| compound | space group | method | remark | result |
|---|---|---|---|---|
| Ag4 Au3 | Immm | SOGGA | - | cell volume V (Z = 2) 230.9 Å³ |
| Au3CuSn3 | R-3 | HSE06 hybrid DFT | - | unit cell volume (hexagonal axes, Z = 6) 930.0 Å³; volume per atom 22.14 Å³ |
| S1 Se1 Zn2 | P3m1 | Stillinger-Weber (force field) | - | volume of the unit cell 342.0 Å³; number of formula units Z 4 |
| NbP | P-6m2 | vdW-DF-C09 | - | unit cell volume (2 atoms) 31.55 Å³ |
| N4 Nb3 Zr3 | R32 | optB88-vdW | - | cell volume V (hexagonal axes) 406.4 Å³; number of atoms in the cell 30 |
| Mo1 Pt5 | Cmmm | HSEsol | - | unit cell volume 177.1 Å³; number of formula units Z 2; volume per atom 14.76 Å³ |
| Cd1 O6 Sn2 Zn1 | Cm | PET-OMat-S (machine-learned potential) | - | unit-cell volume 282.0 Å³; number of formula units Z 2 |
| R8 Si | - | MACE-MPA-0 (machine-learned potential) | doubtful: this method may have relaxed the cell to another structure than the given one | volume of the conventional unit cell (hexagonal axes, 24 atoms) 441.8 Å³ |